{"formula": "RbBeScS3 (rubidium beryllium scandium sulfide)", "sg": "#63", "xc": "r2SCAN + SOC", "r2SCAN Eg w/ SOC [eV]": 2.43}
{"formula": "SnMgTeO6", "sg": "#163", "xc": "r2SCAN + SOC", "r2SCAN Eg w/ SOC [eV]": 2.05}
{"formula": "C4H16Cl4N2O2Pd", "sg": "#14", "xc": "r2SCAN + SOC", "r2SCAN Eg w/ SOC [eV]": 2.15}